{"formula": "LaZnSbO", "sg": "R-3m", "xc": "r2SCAN meta-GGA", "valence-band hole effective mass within the ab plane [m0]": 0.29, "hole effective mass along the c axis [m0]": 2.4}
{"formula": "Cs₂LiIrBr₆", "sg": "No. 164", "xc": "r2SCAN+rVV10", "valence-band hole effective mass within the ab plane [m0]": 4.0, "hole effective mass along the c axis [m0]": 2.1}
{"formula": "KSrPmBr6", "sg": "P-31c", "xc": "r2SCAN+rVV10", "valence-band hole effective mass within the ab plane [m0]": 9.8, "hole effective mass along the c axis [m0]": 1.2}
{"formula": "kurgantaite SrCaB₅O₉Cl·H₂O", "xc": "r2SCAN meta-GGA", "effective mass of holes in a direction inclined at 16° to [11̄1̄] [m0]": 2.0, "effective mass of holes in a direction inclined at 19° to [111̄] [m0]": 8.1, "effective mass of holes in a direction inclined at 23° to [11̄1] [m0]": 27}
{"formula": "Lu3NbO7", "sg": "P-1", "xc": "r2SCAN meta-GGA", "hole mass m_h at 17° off the b-axis [m0]": 1.2, "hole effective mass at 7° from the c axis [m0]": 4.2, "m_h* (14° from a*) [m0]": 9.2}
{"formula": "GaTa4Te6Se2", "sg": "Imm2", "xc": "r2SCAN+rVV10", "b-axis hole effective mass [m0]": 1.4, "hole effective mass along the c axis [m0]": 4.0, "effective hole mass parallel to a [m0]": 12}
{"formula": "C₉H₆Br₂Cl₂N₄O₂", "sg": "No. 2", "xc": "r2SCAN+rVV10", "effective mass of holes at 20° to the a-axis [m0]": 2.1, "m_h at 19° to the (001) plane normal [m0]": 4.4, "effective mass of holes at 14° to the ac-plane normal [m0]": 12}
{"formula": "Cs5CrCl8", "sg": "Cmmm", "xc": "r2SCAN+U+rVV10", "hole effective mass along the c axis [m0]": 3.5, "b-axis hole effective mass [m0]": 12, "effective hole mass parallel to a [m0]": 27}
{"formula": "Rb₂PdI₂Cl₄", "sg": "No. 139", "xc": "r2SCAN+rVV10", "valence-band hole effective mass within the ab plane [m0]": 1.4, "hole effective mass along the c axis [m0]": 0.98}
{"formula": "LiGe₃P₃", "sg": "No. 26", "xc": "r2SCAN meta-GGA", "hole effective mass along the c axis [m0]": 0.26, "b-axis hole effective mass [m0]": 0.70, "effective hole mass parallel to a [m0]": 1.2}
{"formula": "Sr2MgAsP", "sg": "Cmc21", "xc": "r2SCAN+rVV10", "effective hole mass parallel to a [m0]": 0.90, "b-axis hole effective mass [m0]": 1.1, "hole effective mass along the c axis [m0]": 1.3}
{"formula": "K₂Cu₂ThSe₄", "sg": "No. 12", "xc": "r2SCAN+rVV10", "b-axis hole effective mass [m0]": 0.37, "effective hole mass parallel to a [m0]": 3.0}